Within DFT (PBE), orthorhombic MoCr2CN2 (space group Amm2) is found to have a volume of the conventional unit cell (Z = 2) of 106.4 Å³ and a volume per atom of 8.864 Å³.
Within GAM, tetragonal Ta2Ba2Se2OF2 (space group I4/mmm) is found to have a volume of the unit cell (Z = 2) of 362.7 Å³.
tetragonal SnCa2SrO (space group P4/mmm) was studied in MACE-MPA-0 (machine-learned potential), where its conventional cell volume (5 atoms) equals 122.5 Å³.
tetragonal Al4Ag2PtIr (space group P4mm) was studied in r2SCAN+SOC, where its unit cell volume equals 120.9 Å³, its number of formula units Z equals 1 and its volume per atom equals 15.11 Å³.
orthorhombic ordered Mg0.5Zn0.5Se (space group Pmc21) was studied in PET-MAD-S 1.6 (machine-learned potential), where its cell volume V (8 atoms) equals 196.3 Å³.
Within r2SCAN+D4, CTe2 (space group P42/mnm) is found to have a volume of the conventional unit cell (Z = 2) of 221.2 Å³ and a volume per atom of 36.87 Å³.
inverse perovskite PbBa3O was studied in DFT-LDA, where its volume of the unit cell equals 154.4 Å³, its number of formula units Z equals 1 and its volume per atom equals 30.87 Å³.
Mn (space group Im-3m) was studied in r2SCAN meta-GGA, where its unit cell volume (2 atoms) equals 20.99 Å³.